| Compound | Space group | Method | Result |
|---|---|---|---|
| Gd2MoO3(SeO3)3 | P-1 | DFT-r2SCAN | Bader volume averaged over Gd sites 14.2 Å^3; Bader volume averaged over Mo sites 9.2 Å^3; Bader volume averaged over Se sites 13.5 Å^3; Bader volume averaged over O sites 13.8 Å^3 |
| MnVO₄ | #8 | r2SCAN+U | Bader volume averaged over Mn sites 7.7 Å^3; Bader volume averaged over V sites 6.5 Å^3; Bader volume averaged over O sites 12.3 Å^3 |
| Co3In2S2 | R-3m | DFT-r2SCAN | Bader volume averaged over Co sites 12.0 Å^3; Bader volume averaged over In sites 18.2 Å^3; Bader volume averaged over S sites 19.3 Å^3 |
| CsDyS₂ | #166 | r2SCAN+rVV10 | Bader volume averaged over Cs sites 34.7 Å^3; Bader volume averaged over Dy sites 15.9 Å^3; Bader volume averaged over S sites 31.7 Å^3 |
| La₂Pt₄AgSi₃ | #115 | DFT-r2SCAN | Bader volume averaged over La sites 20.3 Å^3; Bader volume averaged over Pt sites 23.3 Å^3; Bader volume averaged over Ag sites 16.9 Å^3; Bader volume averaged over Si sites 13.2 Å^3 |
| Ge₂AsS₂ | #12 | r2SCAN+rVV10 | Bader volume averaged over Ge sites 20.0 Å^3; Bader volume averaged over As sites 24.0 Å^3; Bader volume averaged over S sites 27.1 Å^3 |
| CaFe₄Sn₆ | #42 | DFT-r2SCAN | Bader volume averaged over Ca sites 14.6 Å^3; Bader volume averaged over Fe sites 13.9 Å^3; Bader volume averaged over Sn sites 25.7 Å^3 |
| RuSbO₄ | #109 | DFT-r2SCAN | Bader volume averaged over Ru sites 11.8 Å^3; Bader volume averaged over Sb sites 9.3 Å^3; Bader volume averaged over O sites 11.6 Å^3 |
| (NH4)2VF5 | Pnma | r2SCAN+U+rVV10 | Bader volume averaged over N sites 14.6 Å^3; Bader volume averaged over H sites 2.4 Å^3; Bader volume averaged over V sites 7.8 Å^3; Bader volume averaged over F sites 14.5 Å^3 |
| La₃CrIn₃Ge₂ | #189 | DFT-r2SCAN | Bader volume averaged over La sites 24.0 Å^3; Bader volume averaged over Cr sites 18.0 Å^3; Bader volume averaged over In sites 26.7 Å^3; Bader volume averaged over Ge sites 28.6 Å^3 |
| Sc2RuAl3 | R-3m | DFT-r2SCAN | Bader volume averaged over Sc sites 11.9 Å^3; Bader volume averaged over Ru sites 32.9 Å^3; Bader volume averaged over Al sites 15.3 Å^3 |
| Fr₂LiGdI₆ | #225 | r2SCAN+rVV10 | Bader volume averaged over Fr sites 46.4 Å^3; Bader volume averaged over Li sites 4.1 Å^3; Bader volume averaged over Gd sites 17.9 Å^3; Bader volume averaged over I sites 51.7 Å^3 |
| V₃Ni₄Ga₂ | #164 | DFT-r2SCAN | Bader volume averaged over V sites 10.3 Å^3; Bader volume averaged over Ni sites 12.9 Å^3; Bader volume averaged over Ga sites 13.0 Å^3 |
| layered perovskite K₂La₂Ti₃O₁₀ | - | DFT-r2SCAN | Bader volume averaged over K sites 18.7 Å^3; Bader volume averaged over La sites 17.4 Å^3; Bader volume averaged over Ti sites 6.8 Å^3; Bader volume averaged over O sites 13.1 Å^3 |
| Rb₂Pt₃Te₄ | #69 | r2SCAN+rVV10 | Bader volume averaged over Rb sites 28.9 Å^3; Bader volume averaged over Pt sites 25.8 Å^3; Bader volume averaged over Te sites 35.9 Å^3 |
| Sc₂Mg₂CuAuZn₂ | #115 | DFT-r2SCAN | Bader volume averaged over Sc sites 11.6 Å^3; Bader volume averaged over Mg sites 6.0 Å^3; Bader volume averaged over Cu sites 24.9 Å^3; Bader volume averaged over Au sites 31.2 Å^3; Bader volume averaged over Zn sites 23.5 Å^3 |